Calculated properties

At the HSE06 level, AsCaCrO5 [C2/c] shows a calculated smallest valence-to-conduction band separation at the same k-point of 3.67 eV.
According to r2SCAN, Mg2CdY3Cu3 [Amm2] has an electronic density of states near the Fermi level (within about 0.2 eV) of 0.752 states/eV per atom.
According to r2SCAN, Ca2Ge2Ru [C2/m] has an average partial charge on calcium by Bader partitioning of 1.35 e, an average partial charge on ruthenium by Bader partitioning of -0.85 e and an average partial charge on germanium by Bader partitioning of -0.93 e.
At the r²SCAN with HSE06 band edges level, O vacancy in Ca2Pt3O8 [R-3m] (site 6c at 0 0 0.1) (remark: further charges may be stable) shows a no-phonon line energy for hole trapping by the defect in charge state -1 of 1.63 eV, an E_rel (h⁺ capture at q = -1) of 0.47 eV, a mean phonon energy of the q → q + 1 hole-capture transition with q = -1 of 39 meV, a lower bound on the Huang–Rhys factor S for hole capture in charge state -1 of 12.1, a ΔEb (classical, nonradiative hole capture, q = -1) of 0.73 eV and a PL band maximum ħω_max for radiative capture of a VBM hole in charge state -1 of 1.17 eV.
At the HSE06 + SOC level, electron transport in ordered Sr3Sb0.5P1.5 [P21/m] shows a maximum power factor divided by relaxation time at 300 K with a Seebeck coefficient magnitude of at least 100 μV/K of 2.2 ×10¹⁰ W/(m K² s).
At the r2SCAN level, Ag2Cr3S8Ta [Pmna] shows an energy above the convex hull of 0.0 meV/atom, an atomization energy per atom of 4.30 eV/atom, a mass density of 4.98 g cm⁻³ and a formation energy with SOC of -0.889 eV/atom.
According to r2SCAN, Ba2Sr7 [P-3m1] has a mean atomic volume of 59 Å³ per atom.
At the r2SCAN level, AlAu3Ge4Sr2 [P-4m2] shows a mass density of 8.48 g cm⁻³.
At the r2SCAN level, SrCa4P8 [C2/m] shows a 1D u_rms(Sr) at 0 K of 0.044 Å, a 1D u_rms(Ca) at 0 K of 0.053 Å and a 1D u_rms(P) at 0 K of 0.050 Å.
At the r²SCAN+rVV10 level, Ga4MnSe8Zn [P-4] shows a 4p-projected electron count per Ga site in the occupied bands of 1.7, a 4p-projected electron count per Se site in the occupied bands of 4.6 and a normalized first moment of the occupied Se 4p projected density of states about the VBM of -2.41 eV.
According to r²SCAN shifted to the HSE06 gap, BaCr2O8Tl2 [R-3m] has a refractive index perpendicular to the c axis at 589 nm of 2.31 and a nc(589 nm) of 2.27.
At the r²SCAN+rVV10 with dielectric-dependent hybrid r²SCAN band edges level, I-42d CdSiAs2(110) on I-42d AgGaSe2(110) (remark: not checked against measurements) shows a valence band offset ΔEv (positive if lower in AgGaSe2) of 0.53 eV and a conduction band offset ΔEc (positive if lower in AgGaSe2) of 0.47 eV.
At the r²SCAN+rVV10 shifted to the HSE06 gap level, AgRb2S4V [Fddd] shows a refractive index n along [100] at λ = 589 nm of 2.56, a n (E ∥ b, λ = 589 nm) of 2.43 and a nc(589 nm) of 2.38.
At the HSE06+D3(BJ) level, Bi2O4Sr [C2/m] (under biaxial strain of -0.75% in the (100) plane) shows a calculated smallest valence-to-conduction band gap at the same k-point of 3.839 eV, an energy relative to the unstrained structure of 0.615 meV/atom and a ⟨σ∥⟩ (tension positive) of -0.786 GPa.
According to r2SCAN, CdSSeZn [P3m1] has a mean force-constant self-term for Cd of 109 N/m, a mean force-constant self-term for Zn of 78 N/m, a mean force-constant self-term for Se of 141 N/m and a mean force-constant self-term for S of 114 N/m.
At the r2SCAN level, CsCl-type InTm shows an average partial charge on thulium by Bader partitioning of 1.29 e and an average partial charge on indium by Bader partitioning of -1.29 e.
At the r²SCAN+rVV10 level, a neutral Mn-on-Pt antisite in ZrMnPt2 [P4/mmm] (32-atom cell, from the pure elements) (remark: doubtful: it includes the strain energy of another functional's geometry) shows an energy of formation of 1.4 eV.
At the r²SCAN+rVV10 level, Cs2Tl2Te2Se [C2/m] shows a calculated E_gap with SO coupling of 0.00 eV.
At the r2SCAN level, CdV2O6 [Pbcn] shows an energy above the convex hull of 22 meV/atom, an atomization energy per atom of 5.33 eV/atom and a mass density of 5.17 g cm⁻³. Experimentally, CdV2O6 (C2/m) has a density of 4280 kg/m³.
At the r2SCAN level, L12 Au3Cu (shear strain of +1.2% between the [110] and [001] directions) shows an energy relative to the unstrained structure of 0.174 meV/atom and a stress in shear of 0.341 GPa.
According to r²SCAN+rVV10, AgHfS4Sc [Imma] has a me* of 0.33 m0.
According to r2SCAN, Ge2PtRuY [I-4m2] has an Im ε_inter at ħω = 0.5 eV of 35, an Im ε_inter at ħω = 0.75 eV of 33, an Im ε_inter at ħω = 1 eV of 25, an Im ε_inter at ħω = 1.25 eV of 20, an Im ε_inter at ħω = 1.5 eV of 19 and an Im ε_inter at ħω = 2 eV of 19.
At the r2SCAN level, La4Pd3Sn [Pmm2] shows a ΔHf of -0.8 eV/atom.
According to HSE06, the (100) surface of Ni3Cu7 [C2/m] (12.4 Å film) has a calculated E_gap of 0.0 eV.